[r2SCAN+U] GaGeMoO6 in P42nm: average Ga vibrational frequency ω_av = 228 1/cm, average Ge vibrational frequency ω_av = 269 1/cm, average Mo vibrational frequency ω_av = 267 1/cm, average O vibrational frequency ω_av = 493 1/cm
[r2SCAN+rVV10] Ba2YS3 in C2/m: average Ba vibrational frequency ω_av = 95 1/cm, average Y vibrational frequency ω_av = 127 1/cm, average S vibrational frequency ω_av = 213 1/cm
[r2SCAN+rVV10] CaMg5Sb4 in P-3m1: average Ca vibrational frequency ω_av = 149 1/cm, average Mg vibrational frequency ω_av = 203 1/cm, average Sb vibrational frequency ω_av = 103 1/cm
[r2SCAN] scheelite-type SrMoO4 in I41/a: average Sr vibrational frequency ω_av = 135 1/cm, average Mo vibrational frequency ω_av = 289 1/cm, average O vibrational frequency ω_av = 433 1/cm
[r2SCAN+rVV10] PrCoSi in P4/nmm: average Pr vibrational frequency ω_av = 115 1/cm, average Co vibrational frequency ω_av = 205 1/cm, average Si vibrational frequency ω_av = 310 1/cm
[r2SCAN] La6IrO12 in R-3: average La vibrational frequency ω_av = 138 1/cm, average Ir vibrational frequency ω_av = 188 1/cm, average O vibrational frequency ω_av = 365 1/cm
[r2SCAN] BaBiF7 in Pa-3: average Ba vibrational frequency ω_av = 89 1/cm, average Bi vibrational frequency ω_av = 163 1/cm, average F vibrational frequency ω_av = 292 1/cm
[r2SCAN] CaCuSF in P4/nmm: average Ca vibrational frequency ω_av = 199 1/cm, average Cu vibrational frequency ω_av = 97 1/cm, average S vibrational frequency ω_av = 229 1/cm, average F vibrational frequency ω_av = 286 1/cm
[r2SCAN] Ba2Nb2O7 in Cmc21: average Ba vibrational frequency ω_av = 105 1/cm, average Nb vibrational frequency ω_av = 249 1/cm, average O vibrational frequency ω_av = 404 1/cm
[r2SCAN] α-TeO2 in P41212: average Te vibrational frequency ω_av = 177 1/cm, average O vibrational frequency ω_av = 393 1/cm
[r2SCAN+U] CoNbO4 in C2/m: average Co vibrational frequency ω_av = 339 1/cm, average Nb vibrational frequency ω_av = 278 1/cm, average O vibrational frequency ω_av = 490 1/cm
[r2SCAN] PtSi2 in Pnnm: average Pt vibrational frequency ω_av = 122 1/cm, average Si vibrational frequency ω_av = 298 1/cm